First-principles data

With hybrid DFT (HSE06), we obtain for Ba4CaTiNb2O12 (Cm) a calculated band gap of 3.96 eV.
With hybrid DFT (HSE06), we obtain for LiSiAsSe (Pca2_1) a calculated band gap of 2.60 eV.
Calculations on Cs2Ba2SrO4 (P-3m1) with hybrid DFT (HSE06) yield a calculated band gap of 2.58 eV.
With G0W0 with spin-orbit coupling, we obtain for MgHgSi2P4 (I-4) a calculated band gap of 2.31 eV.
Calculations on CaBi2S3O (Cm) with DD-RSH-CAM yield a calculated band gap of 1.99 eV.
With DFT (r2SCAN), we obtain for Na3CaB5O10 (P-1) a calculated band gap of 5.08 eV.
With DD-r2SCANH, we obtain for chalcopyrite Ga0.5Al0.5N ((001)-plane biaxial strain: -2.25%, cell clamped out of plane) a calculated band gap of 5.28 eV.
Calculations on the Cu11Al (10-10) surface (P-62m) (11.4 Å thick film) with DFT (r2SCAN) yield a calculated band gap of 0.00 eV.
With hybrid DFT (HSE06), we obtain for Rb2CdO2 (Pbcn) a calculated band gap of 2.68 eV.
Calculations on TlBiCoCl6 (P312) with hybrid DFT (HSE06) yield a calculated band gap of 3.66 eV.
Calculations on Al3Pu(BO3)4 (C2) with hybrid DFT (HSE06) yield a calculated band gap of 3.68 eV.
Calculations on PbWO4 (I41/a) (on the lattice of CaWO4) with hybrid DFT (HSE06) yield a calculated band gap of 3.58 eV. In the lab, unstrained PbWO4 (scheelite, I41/a) shows a band gap of 3.9 eV.
Calculations on SrY4Se5 (R-3m) with hybrid DFT (HSE06) yield a calculated band gap of 0.00 eV.
With r2SCAN+U, we obtain for Cs2Cu2P6O18·8H2O (P-1) a calculated band gap of 2.84 eV.
Calculations on the orthorhombic barium metagermanate (100) surface (9.1 Å thick film) with HSE12 yield a calculated band gap of 5.65 eV.
With MN12-SX, we obtain for C2H2Cl4 (P2_1/c) (under 1 GPa pressure) a calculated band gap of 6.66 eV.
Calculations on RbKHfO3 (C2/c) with hybrid DFT (HSE06) yield a calculated band gap of 4.87 eV.
With HISS, we obtain for cobalt phosphosulphide (Pmn2_1) a calculated band gap of 1.62 eV. In experiments on CoPS (pyrite-type derivative, tetragonal), the band gap is 0.4 eV (298 K).
With TASK, we obtain for TeSeO6 (R-3) (under uniaxial strain of -1.2% in the [0001] direction) a calculated band gap of 1.93 eV.
Calculations on BaPt4Au (P-6m2) with HSE12s yield a calculated band gap of 0.00 eV.
Calculations on C14H13NO6 (P-1) with hybrid DFT (HSE06) yield a calculated band gap of 2.45 eV.
Calculations on RaIr2As2 (I4/mmm) with hybrid DFT (HSE06) yield a calculated band gap of 0.00 eV.
Calculations on the (010) surface of Fe3B4 (Immm) (4.4 Å film) with hybrid DFT (HSE06) yield a calculated band gap of 0.00 eV.
With rSCAN, we obtain for Sc3Ru2Al (P4/mmm) a calculated band gap of 0.00 eV.
With hybrid DFT (HSE06), we obtain for BeZn4Se4Te (Imm2) a calculated band gap of 2.31 eV.
Calculations on SrAgGe3 (Fmm2) with WC yield a calculated band gap of 0.00 eV.
Calculations on anti-Ruddlesden–Popper Ca4As2O (I4/mmm) with hybrid DFT (HSE06) yield a calculated band gap of 1.94 eV.
With PBE0, we obtain for TmBiO3 (R3c) (remark: 4f levels left out) a calculated band gap of 5.14 eV.
With hybrid DFT (HSE06), we obtain for NiAlS2 (I-42d) (remark: doubtful) a calculated band gap of 0.38 eV.
Calculations on ordered Al2Se1.5S1.5 (Cm) (under uniaxial strain of +1% in the [001] direction) with evGW0@PBEsol yield a calculated band gap of 2.49 eV.
Calculations on zinc-blende beryllium telluride (start: r²SCAN) with GW (G₀W₀@r2SCAN) yield a calculated band gap of 3.10 eV. In the lab, BeTe (F-43m) shows a band gap of 2.8 eV (zinc blende, 300 K, indirect, optical reflection).
With DFT (r2SCAN), we obtain for GaPuO4(OH)2 (P-1) a calculated band gap of 1.62 eV.